DFT results

We ran DFT (r2SCAN) on Ca3(BO3)2 (R-3c) and found that its cell volume (hexagonal axes, 66 atoms) is 758.3 Å³.
When Cs<sub>2</sub>NbCrAs<sub>4</sub> (Ccce) is calculated with DFT (r2SCAN), the cell volume (Z = 4) is 1046 Å³ and the volume per atom is 32.70 Å³.
When Li<sub>2</sub>PdCu<sub>9</sub> (P-3m1) is calculated with DFT (LDA), the cell volume is 135.0 Å³, the number of atoms in the cell is 12 and the volume per atom is 11.25 Å³.
When Cu<sub>3</sub>AuSn<sub>4</sub>Sb<sub>4</sub> (P-43m) is calculated with AM05, the cell volume is 279.0 Å³ and the number of formula units Z is 1.
When CaNbO<sub>3</sub> (Imma) is calculated with MACE-MPA-0 (machine-learned potential), the cell volume (Z = 4) is 254.5 Å³ and the volume per atom is 12.73 Å³.
When LuSc<sub>2</sub>ZnN (P4/mmm) is calculated with MACE-MPA-0 (machine-learned potential), the cell volume is 89.48 Å³ and the number of formula units Z is 1.
When MgHgS<sub>2</sub> (Pmmn) is calculated with DFT (PBEsol), the cell volume (8 atoms) is 153.2 Å³.
When Ta4Nb2C3 (P31m) is calculated with hybrid DFT (HSE06), the cell volume (9 atoms) is 124.1 Å³.